Computed values

With r2SCAN shifted to the HSE06 gap, we obtain for LiTaAs2O6 in C2 a principal refractive index at 589 nm (axis nearly normal to the ab plane) of 1.93, a refractive index along the b axis at 589 nm of 1.95 and an index of refraction at 589 nm along a principal axis tilted 8° from a of 2.12.
Calculations on rocksalt silver(I) chloride in Fm3̄m, #225 with r2SCAN meta-GGA yield a mean energy of the longitudinal polar phonons of 22 meV.
With r2SCAN with HSE06 band edges, we obtain for aluminum substituting for germanium (AlGe) in AgGeSiP₃ in Cm, #8 (Δμ at the growth limit of lowest defect ΔHf) (remark: Its formation energy is below zero at every Fermi level, so either the crystal takes up this defect in bulk, or a competing phase that would limit it isn't listed) an E_form (EF at midgap) of -0.27 eV.
Calculations on AgTi₄(PO₄)₆ in P1̄, #2 with r2SCAN meta-GGA yield an EFG tensor eigenvalue Vzz for Ag of -15.0 ×10²¹ V/m² and an EFG asymmetry (Ag) of 0.68.
Calculations on Te vacancy in Ba2Ge2Te5 in Pna21 (site 4a at 0.08 0.7 0.55) with r2SCAN+rVV10 with HSE06 band edges (remark: further charges may be stable; From another starting structure this defect rearranged the whole cell, so a lower form exists, its energies are upper limits, and its levels may be wrong) yield a (+2/0) thermodynamic transition level above the valence band edge of 0.42 eV and a (+2/0) thermodynamic transition level below the conduction band edge of 0.93 eV.
With r2SCANh, we obtain for a neutral selenium monovacancy (VSe) in GaGeSe in R3̄m, #166 (Se-rich limit) an E_form of 3.5 eV.
With vdW-DF-cx, we obtain for KGaSiS₄ in I4̄, #82 a conduction-band effective mass of 1.62 m₀.
Calculations on Cs₂KNp₃O₁₂ in R3̄m, #166 with r2SCAN meta-GGA yield an electron effective mass in the ab plane of 37 m₀.